I-42d ZnGeAs2(100)/I-42d CdSnP2(100) stack, lattice match 2 | r2SCAN+rVV10 with dielectric-dependent hybrid r2SCAN band edges (remark: not checked against measurements) | barrier height for holes going from ZnGeAs2 to CdSnP2 0.44 eV | barrier height for electrons going from CdSnP2 to ZnGeAs2 0.13 eV
I4/mmm Bi2O2Se(101) on Pmn21 Cu2MgSiS4(010) | r2SCAN+rVV10 with HSE06 band edges | barrier height for holes going from Bi2O2Se to Cu2MgSiS4 0.648 eV | barrier height for electrons going from Cu2MgSiS4 to Bi2O2Se -1.51 eV
F-43m GaP(110)/I4_1/a CaMoO4(001) stack, lattice match 2 | r2SCAN+rVV10 with HSE06 band edges | barrier height for holes going from GaP to CaMoO4 3.39 eV | barrier height for electrons going from CaMoO4 to GaP 0.785 eV
Pnnm PtO2(110)/Pm-3m LaAlO3(110) stack | r2SCAN+rVV10 with HSE06 band edges | barrier height for holes going from PtO2 to LaAlO3 0.95 eV | barrier height for electrons going from LaAlO3 to PtO2 -1.80 eV